Computed values

Compound; Space group; Case; Method; Remark; Result
Ag5AuIn2; Pbam; -; r²SCAN; -; "unscreened plasma energy of the conduction electrons 7.65 eV; minimum unscreened ħω_p over polarizations 7.50 eV; −Re(ε)/Im(ε) at a wavelength of 633 nm 2.2; fraction of incident sunlight absorbed by an opaque specimen 17 %; luminous transmittance of a 10 nm thick film 33 %; width of the photon-energy range with hyperbolic dispersion 0.00 eV"
Im-3m V(110) on Pm-3m CoGa(110); -; -; r2SCAN+rVV10; -; "work of separation per unit area 5.45 J/m^2; shortest distance across the interface 2.50 Å; Φ(V) − Φ(CoGa) 0.274 eV"
tetragonal Ba2 Cu1 I2 Se2; I4/mmm, No. 139; -; r2SCAN+rVV10; -; "Cu–Se nearest-neighbor distance 2.44 Å; Ba–Se nearest-neighbor distance 3.30 Å; Cu–I nearest-neighbor distance 3.45 Å"
monoclinic CeCm5N6; C2/m, No. 12; -; r²SCAN; -; "orbital-resolved DOS at EF for Ce 5d (eV⁻¹ per Ce atom) 0.12; orbital-resolved DOS at EF for Ce 4f (eV⁻¹ per Ce atom) 1.46; Fermi-level density of states projected onto Cm 6d orbitals (eV⁻¹ per Cm atom) 0.18; Fermi-level density of states projected onto Cm 5f orbitals (eV⁻¹ per Cm atom) 0.036; orbital-resolved DOS at EF for N 2p (eV⁻¹ per N atom) 0.030"
trigonal C1 N2 O2 Tm2; P-3m1, No. 164; hole transport; HSE06; -; "thermoelectric power (TEP) at 300 K with doping of 1e+18 per cubic centimetre 718 uV/K; thermoelectric power (TEP) at 300 K with doping of 1e+19 per cubic centimetre 520 uV/K; thermoelectric power (TEP) at 300 K with doping of 1e+20 per cubic centimetre 322 uV/K; thermoelectric power (TEP) at 300 K with doping of 1e+21 per cubic centimetre 127 uV/K"
tetragonal Al2 La1 Ni1 Rh1; P4/nmm, No. 129; (1 0 0) slab, 6.4 Å thick film; r2SCAN+rVV10; -; surface energy per unit area 1.68 J/m^2
orthorhombic Bi2 Ca1 O8 Ta1; Cmmm, No. 65; -; r²SCAN; -; "C44 52.2 GPa; C55 71.3 GPa; C66 28.8 GPa"
amorphous La0.47Al0.28Hf0.25O1.625; -; -; r2SCAN+rVV10; a learned potential made the glass; "harmonic heat capacity at 100 K 0.159 kJ/(kg K); harmonic heat capacity at 150 K 0.230 kJ/(kg K); harmonic heat capacity at 200 K 0.283 kJ/(kg K); harmonic heat capacity at 250 K 0.323 kJ/(kg K); harmonic heat capacity at 300 K 0.352 kJ/(kg K); harmonic heat capacity at 400 K 0.389 kJ/(kg K)"
tetragonal Pd1 Rh1 Sb2 Sr1; P4/nmm, No. 129; -; r²SCAN; -; "main component Vzz of the EFG tensor at Sr 0.62 ×10²¹ V/m²; asymmetry parameter of the electric field gradient at Sr 0.00; absolute value of the nuclear quadrupole coupling constant of strontium 4.59 MHz; highest zero-field quadrupole resonance frequency of the Sr nuclei 0.765 MHz; main component Vzz of the EFG tensor at Rh -2.51 ×10²¹ V/m²; asymmetry parameter of the electric field gradient at Rh 0.00"
orthorhombic Br2 H2 Hg1 Se1; Cmc21, No. 36; -; r2SCAN+rVV10 shifted to the HSE06 gap; -; "photon energy at which the direct absorption coefficient reaches 1 μm⁻¹ 3.15 eV; computed absorption onset energy minus bandgap 0.25 eV; photon energy at which the direct absorption coefficient reaches 10 μm⁻¹ 3.66 eV; direct-transition absorption coefficient α(589 nm) 0.00 per μm; ideal PCE at 0.5 μm absorber thickness (direct transitions only) 2.8 %"
Co7Ge3; C2/m; -; GGA-PBEsol; without LO-TO splitting; maximum zone-center phonon frequency (no LO-TO splitting) 320 1/cm
monoclinic Al1 La2 Sn2; C2/m, No. 12; -; r²SCAN; -; D(EF) with spin-orbit interaction 0.28 per eV per atom